Simulation summary

Within r²SCAN + SOC, orthorhombic LaBaLiSe3 (Cmcm, No. 63) is found to have a SOC-induced valence-band spin splitting of 0.00 meV, a valence-band spin-splitting coefficient α of 0.00 eV Å, a spin-orbit-induced spin splitting in the conduction band of 0.00 meV and a spin-splitting parameter α of the conduction band of 0.00 eV Å.
Within r²SCAN + SOC, triclinic C18H18SiSn (P-1, No. 2) is found to have a SOC-induced valence-band spin splitting of 0.00 meV, a valence-band spin-splitting coefficient α of 0.00 eV Å, a spin-orbit-induced spin splitting in the conduction band of 0.00 meV and a spin-splitting parameter α of the conduction band of 0.00 eV Å.
Within r²SCAN + SOC, monoclinic LuRb2Si4O10F (P2_1/m, No. 11) is found to have a SOC-induced valence-band spin splitting of 0.00 meV, a valence-band spin-splitting coefficient α of 0.00 eV Å, a spin-orbit-induced spin splitting in the conduction band of 0.00 meV and a spin-splitting parameter α of the conduction band of 0.00 eV Å.
Within r²SCAN + SOC, LaHIBr (R3m) is found to have a SOC-induced valence-band spin splitting of 250 meV, a spin-orbit-induced spin splitting in the conduction band of 0.00 meV and a spin-splitting parameter α of the conduction band of 0.07 eV Å.
Within r²SCAN + SOC, tetragonal sodium octafluoroprotactinate (Na3PaF8) (I4/mmm, No. 139) is found to have a SOC-induced valence-band spin splitting of 0.00 meV, a valence-band spin-splitting coefficient α of 0.00 eV Å, a spin-orbit-induced spin splitting in the conduction band of 0.00 meV and a spin-splitting parameter α of the conduction band of 0.00 eV Å.
Within r²SCAN + SOC, monoclinic NbTlOBr4 (C2, No. 5) is found to have a SOC-induced valence-band spin splitting of 0.00 meV, a valence-band spin-splitting coefficient α of 0.05 eV Å and a spin-orbit-induced spin splitting in the conduction band of 1 meV.
Within r²SCAN + SOC, tetragonal VLi2NaS4 (I-42m, No. 121) is found to have a SOC-induced valence-band spin splitting of 0.00 meV and a spin-orbit-induced spin splitting in the conduction band of 0.00 meV.
Within r²SCAN + SOC, monoclinic TaLiAs2O6 (C2, No. 5) is found to have a SOC-induced valence-band spin splitting of 19 meV, a spin-orbit-induced spin splitting in the conduction band of 32 meV and a spin-splitting parameter α of the conduction band of 0.12 eV Å.
triclinic RbSO4F (P-1, No. 2) was studied in r²SCAN + SOC, where its SOC-induced valence-band spin splitting equals 0.00 meV, its valence-band spin-splitting coefficient α equals 0.00 eV Å, its spin-orbit-induced spin splitting in the conduction band equals 0.00 meV and its spin-splitting parameter α of the conduction band equals 0.00 eV Å.
monoclinic Cd2Si2AsP3 (C2, No. 5) was studied in r²SCAN + SOC, where its SOC-induced valence-band spin splitting equals 3 meV, its valence-band spin-splitting coefficient α equals 0.17 eV Å, its spin-orbit-induced spin splitting in the conduction band equals 1 meV and its spin-splitting parameter α of the conduction band equals 0.10 eV Å.
tetragonal NaRbO (P4/nmm, No. 129) was studied in r²SCAN + SOC, where its SOC-induced valence-band spin splitting equals 0.00 meV, its valence-band spin-splitting coefficient α equals 0.00 eV Å, its spin-orbit-induced spin splitting in the conduction band equals 0.00 meV and its spin-splitting parameter α of the conduction band equals 0.00 eV Å.
Within r²SCAN + SOC, orthorhombic CH5FO4PSc (P2_12_12_1, No. 19) is found to have a SOC-induced valence-band spin splitting of 0.00 meV and a spin-orbit-induced spin splitting in the conduction band of 0.00 meV.
monoclinic NbSeI3 (C2/c, No. 15) was studied in r²SCAN + SOC, where its SOC-induced valence-band spin splitting equals 0.00 meV, its valence-band spin-splitting coefficient α equals 0.00 eV Å, its spin-orbit-induced spin splitting in the conduction band equals 0.00 meV and its spin-splitting parameter α of the conduction band equals 0.00 eV Å.
C15H18INO (P-1) was studied in r²SCAN + SOC, where its SOC-induced valence-band spin splitting equals 0.00 meV, its valence-band spin-splitting coefficient α equals 0.00 eV Å, its spin-orbit-induced spin splitting in the conduction band equals 0.00 meV and its spin-splitting parameter α of the conduction band equals 0.00 eV Å.
PdSnTe3 (C2/m) was studied in r²SCAN + SOC, where its SOC-induced valence-band spin splitting equals 0.00 meV, its valence-band spin-splitting coefficient α equals 0.00 eV Å, its spin-orbit-induced spin splitting in the conduction band equals 0.00 meV and its spin-splitting parameter α of the conduction band equals 0.00 eV Å.
Within r²SCAN + SOC, monoclinic C24H26Cl14N4Si (C2/m, No. 12) is found to have a SOC-induced valence-band spin splitting of 0.00 meV, a valence-band spin-splitting coefficient α of 0.00 eV Å, a spin-orbit-induced spin splitting in the conduction band of 0.00 meV and a spin-splitting parameter α of the conduction band of 0.00 eV Å.
Within r²SCAN + SOC, tetragonal OsCs2O2F4 (I4/mmm, No. 139) is found to have a SOC-induced valence-band spin splitting of 0.00 meV, a valence-band spin-splitting coefficient α of 0.00 eV Å, a spin-orbit-induced spin splitting in the conduction band of 0.00 meV and a spin-splitting parameter α of the conduction band of 0.00 eV Å.
Within r²SCAN + SOC, KO4H4F (Pbca) is found to have a SOC-induced valence-band spin splitting of 0.00 meV, a valence-band spin-splitting coefficient α of 0.00 eV Å, a spin-orbit-induced spin splitting in the conduction band of 0.00 meV and a spin-splitting parameter α of the conduction band of 0.00 eV Å.
Within r²SCAN + SOC, monoclinic Y2GeTe4 (C2/m, No. 12) is found to have a SOC-induced valence-band spin splitting of 0.00 meV, a valence-band spin-splitting coefficient α of 0.00 eV Å, a spin-orbit-induced spin splitting in the conduction band of 0.00 meV and a spin-splitting parameter α of the conduction band of 0.00 eV Å.
Within r²SCAN + SOC, monoclinic Cd3PI2Cl (Pm, No. 6) is found to have a SOC-induced valence-band spin splitting of 0.00 meV, a valence-band spin-splitting coefficient α of 0.06 eV Å, a spin-orbit-induced spin splitting in the conduction band of 4 meV and a spin-splitting parameter α of the conduction band of 0.29 eV Å.
monoclinic AgH4Te (C2/m, No. 12) was studied in r²SCAN + SOC, where its SOC-induced valence-band spin splitting equals 0.00 meV, its valence-band spin-splitting coefficient α equals 0.00 eV Å, its spin-orbit-induced spin splitting in the conduction band equals 0.00 meV and its spin-splitting parameter α of the conduction band equals 0.00 eV Å.
Within r²SCAN + SOC, trigonal Be2AcLiH8 (P-3, No. 147) is found to have a SOC-induced valence-band spin splitting of 0.00 meV, a valence-band spin-splitting coefficient α of 0.00 eV Å, a spin-orbit-induced spin splitting in the conduction band of 0.00 meV and a spin-splitting parameter α of the conduction band of 0.00 eV Å.
Within r²SCAN + SOC, monoclinic HgTlIBr2 (P2_1/m, No. 11) is found to have a SOC-induced valence-band spin splitting of 0.00 meV, a valence-band spin-splitting coefficient α of 0.00 eV Å, a spin-orbit-induced spin splitting in the conduction band of 0.00 meV and a spin-splitting parameter α of the conduction band of 0.00 eV Å.
KNaHfBr6 (P-31c) was studied in r²SCAN + SOC, where its SOC-induced valence-band spin splitting equals 0.00 meV, its valence-band spin-splitting coefficient α equals 0.00 eV Å, its spin-orbit-induced spin splitting in the conduction band equals 0.00 meV and its spin-splitting parameter α of the conduction band equals 0.00 eV Å.